First-principles data

1. Ga2B3 in P1: DFT (r2SCAN) cell volume (80 atoms) 982.4 Å³
2. SrPdCoBi2 in P2_1/m: DFT (PBE) unit cell volume 248.8 Å³, number of formula units Z 2
3. MoSeBr in F-43m: HSE06+D3 conventional cell volume 991.7 Å³, number of formula units Z 16, volume per atom 20.66 Å³
4. ordered Mg0.5Hg0.5Se0.25S0.75 in Fmm2: DFT (PBEsol) cell volume (32 atoms) 792.3 Å³